Computed values

compound  symmetry  system  method  remark  result
baddeleyite (zirconia)  -  F-Sc pair (F<sub>i</sub>–Sc<sub>Zr</sub>)  DFT (r2SCAN)  Sc_Zr–F_i can rearrange into a lower defect  metastable ε(-1/-2) − E<sub>v</sub> 0.87 eV
HfO2  Pca21  F on O's site next to Sc on Hf's site  hybrid DFT (HSE06)  -  metastable ε(0/-1) − E<sub>v</sub> 5.80 eV; metastable E<sub>c</sub> − ε(0/-1) 0.29 eV; metastable ε(-1/-2) − E<sub>v</sub> 5.49 eV; metastable E<sub>c</sub> − ε(-1/-2) 0.59 eV
hexagonal gallium nitride  -  Be-P pair (Be<sub>i</sub>–P<sub>N</sub>)  DFT (r2SCAN)  the host may rearrange around P_N–Be_i(0)  metastable ε(+1/0) − E<sub>v</sub> 2.37 eV
low quartz (silica)  -  H-B pair (H<sub>i</sub>–B<sub>Si</sub>)  DFT (r2SCAN)  B_Si–H_i(-2) is lower with its parts further apart; the host may rearrange around B_Si–H_i(-2)  metastable ε(-1/-2) − E<sub>v</sub> 5.15 eV
beta-silicon nitride  -  Si-C pair (Si<sub>N</sub>–C<sub>N</sub>)  DFT (r2SCAN)  the host may rearrange around C_N–Si_N(+4); C_N–Si_N(+4) may not be converged  metastable ε(+4/+3) − E<sub>v</sub> -0.66 eV
rutile SnO2  P42/mnm  F on O's site next to a vacancy of Sn  DFT (r2SCAN)  the host may rearrange around F_O–v_Sn(0); F_O–v_Sn can rearrange into a lower defect  metastable ε(0/-1) − E<sub>v</sub> 0.98 eV